DFT results

Within HSE, the point defect Va_Li in LiTaF₆ (space group R3̄, No. 148) is found to have a (+/-) level relative to the valence band maximum of 1.54 eV and a (+/-) level's depth below the conduction band minimum of 7.08 eV. Within r2SCAN+rVV10 with HSE06 band edges, the point defect La_Au in La₃Au₃Bi₄ (space group I4̄3d, No. 220) is found to have a (2+/+) level relative to the valence band maximum of 0.65 eV, a (2+/+) level's depth below the conduction band minimum of 0.13 eV, a (+/0) level relative to the valence band maximum of 0.76 eV and a (+/0) level's depth below the conduction band minimum of 0.01 eV. Within PBE0, the N_O–Ti_Hf center in m-HfO₂ (remark: the host may rearrange around N_O–Ti_Hf(+5)) is found to have a (5+/3+) level relative to the valence band maximum of 1.19 eV. Within r2SCAN with HSE06 band edges, interstitial H in perovskite SrHfS3 (space group Pnma) is found to have a (+/-) level relative to the valence band maximum of 2.15 eV and a (+/-) level's depth below the conduction band minimum of 0.17 eV. Within r2SCAN with HSE06 band edges, the point defect Va_As in CuPt-ordered Ga₀.₅Al₀.₅As (crystallographic site 3a located at 0, 0, 0.62) (remark: further charges may be stable) is found to have a (2-/3-) level relative to the valence band maximum of 1.56 eV and a (2-/3-) level's depth below the conduction band minimum of 0.15 eV. The point defect Va_S in Janus SnSeS was studied in HSE (remark: further charges may be stable), where its (2+/0) level relative to the valence band maximum equals 0.93 eV and its (2+/0) level's depth below the conduction band minimum equals 0.70 eV. Within r2SCAN with HSE06 band edges, the point defect Va_Zn in BaLa₂ZnS₅ (space group I4/mcm, No. 140) is found to have a (2+/0) level relative to the valence band maximum of 0.56 eV, a (2+/0) level's depth below the conduction band minimum of 1.78 eV, a (0/2-) level relative to the valence band maximum of 0.83 eV and a (0/2-) level's depth below the conduction band minimum of 1.50 eV. The point defect N_S in Sr₂ScGaS₅ (space group Cmc2₁, No. 36) (crystallographic site 4a located at 0, 0.05, 0.64) was studied in r2SCAN with HSE06 band edges, where its (0/-) level relative to the valence band maximum equals 0.91 eV and its (0/-) level's depth below the conduction band minimum equals 2.02 eV.